Q: What does r2SCAN+rVV10 shifted to the HSE06 gap give for SnSbAsSe (space group R3m)?
A: The refractive index for 589 nm light polarised normal to the c axis is 3.66 and the refractive index along the c axis at 589 nm is 2.98.

Q: What does r2SCAN shifted to the HSE06 gap give for FeN$_{3}$NaU (space group No. 11)?
A: The 589 nm refractive index along an indicatrix axis inclined at 28° to a is 2.06, the RI at 589 nm (40° from the c axis) is 3.01 and the b-axis refractive index at 589 nm is 3.19.

Q: What does r2SCAN+rVV10 shifted to the HSE06 gap give for C$_{4}$H$_{8}$N$_{2}$O$_{2}$ (space group No. 61)?
A: The index of refraction for a-polarized light (589 nm) is 1.51, the b-axis refractive index at 589 nm is 1.78 and the refractive index along the c axis at 589 nm is 1.63.

Q: What does r2SCAN+U+rVV10 shifted to the HSE06 gap give for Cl$_{6}$CoZn$_{2}$ (space group No. 15)?
A: The RI at 589 nm (36° from the c axis) is 1.76, the b-axis refractive index at 589 nm is 1.77 and the 589 nm refractive index along an indicatrix axis inclined at 13° to a is 1.79.

Task: estimate the r2SCAN shifted to the HSE06 gap result for N$_{4}$Na$_{6}$W (space group No. 186).
Answer: refractive index for 589 nm light polarised normal to the c axis 2.15 and refractive index along the c axis at 589 nm 2.10

Q: What does r2SCAN+rVV10 shifted to the HSE06 gap give for F$_{16}$GeSn$_{6}$ (space group No. 15)?
A: The b-axis refractive index at 589 nm is 1.79, the 589 nm refractive index along an indicatrix axis inclined at 10° to a is 1.81 and the RI at 589 nm (11° from the c axis) is 1.85.

Task: estimate the r2SCAN+rVV10 shifted to the HSE06 gap result for C$_{10}$H$_{12}$FeN$_{6}$O$_{2}$PdS$_{4}$ (space group No. 2).
Answer: RI at 589 nm (3° from the c axis) 0.05, 589 nm refractive index along an indicatrix axis inclined at 53° to a 0.69 and RI at 589 nm (vibration direction 33° from b) 1.77

Q: What does r2SCAN+rVV10 shifted to the HSE06 gap give for Rb$_{4}$Se$_{6}$SiSn (space group No. 1)?
A: The 589 nm refractive index along an indicatrix axis inclined at 9° to a is 2.07, the RI at 589 nm (39° from the c axis) is 2.22 and the RI at 589 nm (vibration direction 44° from b) is 2.22.